First-principles data

Sc$_{2}$AgSnN$_{4}$ (P-6m2, No. 187) was studied in PET-MAD-S 1.6 (machine-learned potential), where its volume of the unit cell equals 110.5 Å³, its number of formula units Z equals 1 and its volume per atom equals 13.82 Å³.

Within EAM (force field), B19′ TiPd (remark: doubtful) is found to have a volume of the unit cell (Z = 2) of 66.58 Å³ and a volume per atom of 16.64 Å³.

Within r²SCAN+rVV10, YBiTe (Pnma, No. 62) is found to have a volume of the unit cell (Z = 4) of 355.4 Å³ and a volume per atom of 29.62 Å³.

Within r²SCANh, PbCu$_{16}$Zn$_{8}$Si$_{7}$Te$_{16}$S$_{16}$ (P2, No. 3) is found to have a volume of the unit cell (64 atoms) of 1423 Å³.

Al$_{7}$As$_{6}$Sb (R3m, No. 160) was studied in DFT-r2SCAN, where its volume of the unit cell (hexagonal axes) equals 998.2 Å³ and its number of formula units Z equals 3.

Cu$_{2}$InGaO$_{4}$ (P-3m1, No. 164) was studied in AM05, where its volume of the unit cell equals 98.75 Å³ and its number of atoms in the cell equals 8.

rhombohedral titanium trifluoride (R-3c, No. 167) was studied in DFT-r2SCAN, where its volume of the unit cell (hexagonal axes, Z = 6) equals 342.5 Å³ and its volume per atom equals 14.27 Å³.

LaScTiBiO$_{6}$ (Pm, No. 6) was studied in DFT-PBEsol, where its volume of the unit cell equals 140.6 Å³, its number of atoms in the cell equals 10 and its volume per atom equals 14.06 Å³.

NaBiF4 (I41/amd) was studied in DFT-PBEsol, where its volume of the unit cell (24 atoms) equals 342.7 Å³ and its volume per atom equals 14.28 Å³.

Within r²SCAN+rVV10, Na$_{2}$Bi$_{5}$ (P4/mbm, No. 127) is found to have a volume of the unit cell of 414.7 Å³ and a number of formula units Z of 2.

Within DFT-PBEsol, MgZnGa$_{4}$O$_{8}$ (F-43m, No. 216) is found to have a volume of the unit cell of 584.0 Å³ and a number of formula units Z of 4.

HfV$_{3}$Mo$_{2}$Ge$_{4}$ (Amm2, No. 38) was studied in DFT-PBEsol, where its volume of the unit cell (Z = 2) equals 299.8 Å³ and its volume per atom equals 14.99 Å³.

La$_{3}$PdGa$_{5}$ (P-62m, No. 189) was studied in DFT-r2SCAN, where its volume of the unit cell equals 204.3 Å³ and its number of formula units Z equals 1.

Within DFT-PBEsol, alpha-thorium disilicide is found to have a volume of the unit cell of 239.8 Å³ and a number of atoms in the cell of 12.

Within DFT-r2SCAN, ZrPd$_{9}$In$_{2}$ (P4/mmm, No. 123) is found to have a volume of the unit cell (Z = 1) of 192.0 Å³.

scandium aluminate (ScAlO$_{3}$) (Pmn2$_{1}$, No. 31) was studied in DFT-PBEsol, where its volume of the unit cell (10 atoms) equals 163.1 Å³.